- BaCu₂SeTe₃Ti (space group P1): PBEsol volume of the unit cell (8 atoms) 230.6 Å³
- RbPbP (space group P3m1): r²SCAN+rVV10 volume of the unit cell 98.40 Å³, number of atoms in the cell 3
- CaRh2Sb (space group Fm-3m): r2SCAN volume of the unit cell (16 atoms) 281.8 Å³, volume per atom 17.61 Å³
- HfN₄Ti₃ (space group R-3m): PBEsol volume of the unit cell (hexagonal axes) 236.2 Å³, number of formula units Z 3, volume per atom 9.842 Å³
- Co₂La₆Rh (space group P-31m): r²SCAN+rVV10 volume of the unit cell 284.4 Å³, number of atoms in the cell 9
- Al₂SSe₂ (space group I4₁md): r²SCAN+rVV10 volume of the unit cell (20 atoms) 535.8 Å³
- Ni₂ScSi₂Ti (space group Pmn2₁): r2SCAN volume of the unit cell (Z = 2) 166.0 Å³
- GeO₆Te₂ (space group P2₁/c): PBEsol volume of the unit cell 264.4 Å³, number of atoms in the cell 18
- CdHgMgSe₃ (space group P3m1): r²SCAN+rVV10 volume of the unit cell (6 atoms) 167.4 Å³
- Al3As2P (space group P3m1): PET-OMat-S+D3(BJ) (machine-learned potential) volume of the unit cell (Z = 1) 131.3 Å³
- AsTeI (space group R3m): HSE06+D3 volume of the unit cell (hexagonal axes) 268.9 Å³, number of formula units Z 3
- 2H-WSe2 (space group P63/mmc): rev-vdW-DF2 volume of the unit cell (6 atoms) 123.7 Å³
- AgCuGeSSe₃Sr (space group P1): r2SCAN volume of the unit cell 190.8 Å³, number of formula units Z 1
- GeSiTiZr (space group P2₁/m): PET-MAD-S 1.6 (machine-learned potential) volume of the unit cell 134.7 Å³, number of atoms in the cell 8
- Ag₃O₄P (space group P-43m): WC volume of the unit cell 112.8 Å³, number of formula units Z 1
- Cr₄Ge₃Mo (space group I4/mcm): PBE volume of the unit cell 445.4 Å³, number of atoms in the cell 32, volume per atom 13.92 Å³